## monoclinic Cr-Ni-Rh compound Cr2Ni5Rh5 (C2/m)
r²SCAN results
mean atomic volume: 12.4 A^3/atom

## orthorhombic Sc-Pt-Zn compound ScPt2Zn (Pmmn)
r²SCAN results
reflectivity (450 nm): 47 %
reflectivity (550 nm): 56 %
reflectivity (633 nm): 64 %
reflectivity (650 nm): 65 %

## tetragonal calcium palladium antimonide Ca2Pd5Sb2 (P4/mmm)
r²SCAN results
principal component of the electric field gradient at the antimony site: 19.5 ×10²¹ V/m²
η_Q(Sb): 0.00
Sb quadrupolar coupling magnitude: 256 MHz
highest zero-field quadrupole resonance frequency of the Sb nuclei: 76.9 MHz

## monoclinic strontium niobium nitride Sr2NbN3 (C2/c), lithium atom occupying a strontium lattice site (LiSr), 8f site, fractional coordinates 0.24, 0.2, 0.86
r2SCAN with HSE06 band edges results
PL FWHM (300 K, electron capture, initial charge 0): 0.41 eV

## cubic thorium ruthenium carbide ThRu3C (Pm-3m)
r²SCAN results
calculated band gap: 0.00 eV

## rhombohedral Co-Ni-Al compound CoNiAl5 (R3m)
PBEsol+DMFT results
maximum dynamically screened moment of a d shell in the paramagnetic state: 0.330 Bohr magnetons
highest instantaneous on-site magnetic moment of the d electrons: 1.395 Bohr magnetons
quasiparticle mass enhancement factor m*/m_b: 1.458

## hexagonal chromium vanadium sulfide CrV3S6 (P6_322)
r²SCAN results
d_NN(V–S): 2.37 Å
d_NN(Cr–S): 2.39 Å

## orthorhombic Ni-Pd-In compound NiPd4In (Cmmm), 3 GPa
HSE06 results
electronic DOS in a window of about ±0.2 eV centered on the Fermi energy: 0.267 states/eV per atom
spin polarisation in the vicinity of the Fermi level: -1.54 %
highest spin magnetic moment among all atomic sites: 0.987 Bohr magnetons